Fe2Ba2OSe2F2 (I4/mmm), double counting: following, kelvin: 600 | PBEsol+DMFT at 600 K, paramagnetic | gap in the paramagnetic DMFT spectral function: 2.2 eV | largest long-lived local moment along one axis in paramagnetic DMFT: 3.8 μB | largest instantaneous local magnetic moment along one axis from DMFT: 3.84 μB
BiTlTe2 (R-3m) | DFT (PBEsol) (remark: without LO-TO splitting) | highest-frequency Γ mode without LO–TO splitting: 108 cm-1